Calculations on SrSb2Te4 (P21/m) with r2SCAN yield a unit cell volume (42 atoms) of 1583 Å³.
Calculations on YPt₂Al₂ (P4/nmm) with PBE yield a unit cell volume of 184.9 Å³ and a number of atoms in the cell of 10.